DFT results

r²SCAN run on Li2SrMgF6 in R3 finished: unit cell volume (hexagonal axes, 30 atoms) = 337.8 Å³
HISS run on TaVN2 in P31m finished: conventional cell volume = 121.1 Å³, number of atoms in the cell = 12, volume per atom = 10.09 Å³
MACE-MPA-0 (machine-learned potential) run on CoZnTe2 in R3m finished: cell volume V (hexagonal axes) = 319.3 Å³, number of formula units Z = 3, volume per atom = 26.61 Å³
r²SCAN+rVV10 run on CsHgScCl6 in P312 finished: volume of the conventional unit cell (9 atoms) = 298.5 Å³, volume per atom = 33.17 Å³
PBEsol run on Au2PSe in R-3m finished: unit cell volume (hexagonal axes) = 218.1 Å³, number of formula units Z = 3
HSE06 run on C54 TiSi2 finished: unit cell volume = 332.9 Å³, number of formula units Z = 8, volume per atom = 13.87 Å³
r²SCAN+rVV10 run on Sc3AsSe6 in C2/m finished: cell volume V = 1002 Å³, number of atoms in the cell = 40
rVV10 run on AuClF in C2/c finished: conventional cell volume = 242.9 Å³, number of atoms in the cell = 12